r²SCAN+U run on NbVO4 (C2/m), at a temperature of 300 K finished: cutoff frequency for 50% of the phonon heat transport in 100 nm grains = 113 cm-1, cutoff frequency for 90% of the phonon heat transport in 100 nm grains = 329 cm-1
r²SCAN+U run on Sr3ScCrO6 (R-3c), at a temperature of 600 K finished: cutoff frequency for 50% of the phonon heat transport in 100 nm grains = 103 cm-1, cutoff frequency for 90% of the phonon heat transport in 100 nm grains = 346 cm-1
r2SCAN meta-GGA run on CaMgB14 (Imma), at a temperature of 600 K finished: cutoff frequency for 50% of the phonon heat transport in 100 nm grains = 216 cm-1, cutoff frequency for 90% of the phonon heat transport in 100 nm grains = 520 cm-1
r2SCAN meta-GGA run on LaTaO4 (P2/c), at 600 K finished: cutoff frequency for 50% of the phonon heat transport in 100 nm grains = 78 cm-1, cutoff frequency for 90% of the phonon heat transport in 100 nm grains = 431 cm-1